| formula | space group | theory | result |
|---|---|---|---|
| C11H15N3O6 | P-1, no. 2 | r2SCAN+rVV10 | mean Bader basin volume V_Bader of C 9.6 Å^3; mean Bader basin volume V_Bader of H 4.1 Å^3; mean Bader basin volume V_Bader of O 17.0 Å^3; mean Bader basin volume V_Bader of N 11.1 Å^3 |
| CaPuCl6 | R-3, no. 148 | r2SCAN+U | mean Bader basin volume V_Bader of Ca 13.5 Å^3; mean Bader basin volume V_Bader of Pu 18.1 Å^3; mean Bader basin volume V_Bader of Cl 33.3 Å^3 |